Computed values

[r2SCAN meta-GGA] BiGdO4 (C2/c), at 600 kelvin: 50% quantile of the κL-weighted phonon frequency distribution = 57 cm^-1, 90% quantile of the κL-weighted phonon frequency distribution = 284 cm^-1